First-principles data

MoO2Te (space group #2) was studied in r2SCAN+U, where its mean phonon frequency ⟨ω⟩ for Mo atoms equals 204 cm⁻¹, its mean phonon frequency ⟨ω⟩ for O atoms equals 403 cm⁻¹ and its mean phonon frequency ⟨ω⟩ for Te atoms equals 99 cm⁻¹.
CuPdNi2N (space group #123) was studied in r2SCAN meta-GGA (remark: metallic, and in good metals electrons carry most of the heat), where its bulk/shear modulus ratio equals 2.97, its vl equals 5.73 km s⁻¹, its speed of sound (transverse waves) equals 2.76 km s⁻¹, its mean acoustic wave velocity equals 3.11 km s⁻¹, its TD equals 417 K and its minimum lattice thermal conductivity equals 1.3 W/m-K.